## Nb6Ni7 [R-3m]
DFT-r2SCAN results
D(E_F): 0.80 per eV per atom